Task: estimate the r2SCAN with HSE06 band edges result for F at the O position (F_O) in trigonal AlInAg₂O₄ in P3̄m1 (Wyckoff 2d, x = 1/3, y = 2/3, z = 0.09, equilibrium with the decomposition phases).
Answer: ΔEf(q = +1) with the Fermi energy at the VBM -0.12 eV and ΔEf(q = 0) with the Fermi energy at the VBM 1.87 eV

Q: What does r²SCAN give for monoclinic Al₂In₄Ba₃ in C2/m?
A: The elastic constant C46 is -2.8 GPa.

Q: What does HSE06 with spin–orbit coupling give for holes in CuBS2 in P21?
A: The Seebeck coefficient (1e+18 cm⁻³ doping, 600 K) is 778 uV/K, the Seebeck coefficient (1e+19 cm⁻³ doping, 600 K) is 580 uV/K, the Seebeck coefficient (1e+20 cm⁻³ doping, 600 K) is 382 uV/K and the Seebeck coefficient (1e+21 cm⁻³ doping, 600 K) is 192 uV/K.

Task: estimate the r²SCAN result for Ta2MoZn in P4/mmm.
Answer: Ta–Mo nearest-neighbor distance 2.76 Å and Ta–Zn nearest-neighbor distance 2.78 Å

Q: What does r²SCAN give for the (1 1 1) face of cubic InMn₃C in Pm3̄m (terminated by half a layer of C over Mn₃In)?
A: The mean tensile surface stress (τ11 + τ22)/2 is 1.1 N/m.

Task: estimate the GGA-PBEsol result for L10-ordered GaMn (remark: not the ground state).
Answer: DOS within ~0.4 eV of EF 1.374 states/eV per atom and maximum local spin moment 2.236 Bohr magnetons

Q: What does r²SCAN give for triclinic Fe₃Ca₃N₅ in P1̄?
A: The effective mass of electrons is 2.70 m₀.

Task: estimate the r2SCAN+rVV10 with HSE06 band edges result for I41/a BaWO4(001) on Pnma CaZrO3(010).
Answer: valence band offset Ev(BaWO₄) − Ev(CaZrO₃) -1.17 eV and conduction band offset Ec(BaWO₄) − Ec(CaZrO₃) -0.58 eV

Q: What does r2SCAN+rVV10 give for rhombohedral BiSiTe₃ in R3̄?
A: The elastic shear modulus is 13.4 GPa, the Young modulus is 33.8 GPa, the Poisson's ratio ν is 0.26, the theoretical density is 6.12 g/cm^3, the bulk modulus −V(∂P/∂V) is 20.7 GPa and the universal elastic anisotropy index is 2.1.

Task: estimate the r²SCAN result for monoclinic Ga₂ZnAg in C2/c.
Answer: elastic shear modulus 14.4 GPa, Young modulus 40.4 GPa, Poisson's ratio ν 0.40, theoretical density 7.69 g/cm^3, bulk modulus −V(∂P/∂V) 61.2 GPa and universal elastic anisotropy index 15

Q: What does r²SCAN give for Pb3P4O13 in P-1?
A: The elastic shear modulus is 26.5 GPa, the Young modulus is 69.2 GPa, the Poisson's ratio ν is 0.30, the theoretical density is 5.70 g/cm^3, the bulk modulus −V(∂P/∂V) is 57.7 GPa and the universal elastic anisotropy index is 0.92.

Task: estimate the r²SCAN result for tetragonal Sn₂Rh₂La in P4/nmm.
Answer: elastic shear modulus 32.5 GPa, Young modulus 89.4 GPa, Poisson's ratio ν 0.38, theoretical density 8.86 g/cm^3, bulk modulus −V(∂P/∂V) 119 GPa and universal elastic anisotropy index 0.16

Task: estimate the r2SCAN+rVV10 result for Gd4Te7 in P-4m2.
Answer: V/N 30.6 A^3/atom

Task: estimate the r2SCAN+D3(BJ) result for monoclinic Cu₄Na₂K₂Te₃Se in Cm.
Answer: ΔHf -0.66 eV atom⁻¹

Task: estimate the GGA-PBEsol result for CrPt5 in Pm (-1.2% uniaxial strain along [010]).
Answer: computed E_gap 0.00 eV

Task: estimate the r2SCAN with HSE06 band edges result for a H interstitial defect (Hᵢ) in hexagonal silicon diphosphate in P6₃/m (under the most favorable growth conditions for the defect).
Answer: ΔEf(q = +1) with the Fermi energy at the VBM -1.94 eV, ΔEf(q = 0) with the Fermi energy at the VBM 3.07 eV and ΔEf(q = -1) with the Fermi energy at the VBM 7.42 eV

Q: What does r2SCAN+rVV10 give for P42/mnm GeO2(100) on Fm-3m CrN(100), fit 2?
A: The separation work is 1.37 J/m², the smallest cross-interface atomic separation is 1.95 Å and the interfacial dipole energy is 2.12 eV.

Task: estimate the r²SCAN result for hexagonal Au₅Sc in P6̄2m.
Answer: V/N 17.9 A^3/atom

Q: What does r2SCAN+U give for orthorhombic IrFeY₂O₇ in Imma?
A: The resistivity × MFP, worst axis is 728 ×10⁻¹⁶ Ω m² and the degree of transport spin polarisation is 100 %.

Task: estimate the r²SCAN result for tetragonal TBCCO-2234 in I4/mmm.
Answer: ΔHf -1.81 eV atom⁻¹

Task: estimate the r2SCAN with HSE06 band edges result for Ni at the Hf position (Ni_Hf) in rhombohedral Sr₇HfB₆O₁₈ in R3̄ (remark: further charges may be stable).
Answer: photoluminescence linewidth at 300 K for recombination of a conduction-band electron with the defect in charge state -1 0.77 eV

Task: estimate the r2SCAN+U result for orthorhombic Pt₃MnO₆ in Cmmm (at a temperature of 600 K).
Answer: κL along a 14 W m⁻¹ K⁻¹, b-axis lattice thermal conductivity 10 W m⁻¹ K⁻¹ and κL along c 18 W m⁻¹ K⁻¹

Task: estimate the r²SCAN result for V3Mn4Si in R-3m.
Answer: Si magnetic moment -0.05 Bohr magnetons

Q: What does MACE-MPA-0 (machine-learned potential) give for monoclinic InAgCaSe₃ in Cm?
A: The V/N is 31.3 A^3/atom.

Task: estimate the evGW0@r2SCAN result for triclinic TlScLi₂S₂Se₂ in P1 (uniaxially strained by -1.5% along [010]).
Answer: computed smallest valence-to-conduction band gap at the same k-point 3.529 eV

Task: estimate the GGA-PBEsol result for neutral antisite Nb on the Zr sublattice (Nb_Zr) in hexagonal Nb₂ZrN₃ in P6̄m2 (calculated in a cell of 48 atoms).
Answer: DOS within ~0.4 eV of EF 0.301 states/eV per atom

Q: What does SevenNet-0 (machine-learned potential) give for a nanosheet of monoclinic SnTiS₃Se in Cm (1L) (remark: doubtful: it includes the strain energy of another functional's geometry)?
A: The ΔHf is -0.82 eV atom⁻¹.

Q: What does r²SCAN give for tetragonal CoV₂B₂ in P4/mbm?
A: The average Bader volume of V is 8.5 Å³, the average Bader volume of Co is 11.2 Å³ and the average Bader volume of B is 9.2 Å³.

Task: estimate the r²SCAN result for orthorhombic Fe₅La₂B₄ in Fmmm.
Answer: magnitude of the B quadrupole coupling constant 0.542 MHz and max. NQR freq. (B) 0.271 MHz

Task: estimate the HSE result for Al at the Si position adjacent to an O interstitial defect (Al_Si–Oᵢ) in 4H-carborundum in P6₃mc.
Answer: pair binding energy ((Al_Si–Oᵢ)⁺ from Al_Si⁰ + Oᵢ⁺, energy released on pairing) 1.40 eV, pair binding energy ((Al_Si–Oᵢ)⁰ from Al_Si⁻ + Oᵢ⁺, energy released on pairing) 1.25 eV, pair binding energy ((Al_Si–Oᵢ)⁻ from Al_Si⁻ + Oᵢ⁰, energy released on pairing) 0.19 eV and pair binding energy ((Al_Si–Oᵢ)³⁻ from Al_Si⁻ + Oᵢ²⁻, energy released on pairing) -0.69 eV

Task: estimate the MACE-MPA-0 (machine-learned potential) result for triclinic HgCu₂GeS₄ in P1.
Answer: G_VRH 14.70 GPa, aggregate Young's modulus Y (VRH) 39.45 GPa, highest zone-center phonon frequency of the computed cell 332.2 cm^-1, energy difference ΔE with respect to the I4̄2m ordered configuration 77.60 meV atom⁻¹, Poisson's ratio (Hill) 0.342 and longitudinal wave speed cL in a polycrystal 3.407 km/s

Q: What does r2SCAN+rVV10 give for amorphous Ge–Se–S (27 at.% Ge, 50 at.% Se and 23 at.% S) (remark: a learned potential made the glass)?
A: The ε∞ is 5.41 and the ε(0) is 6.96.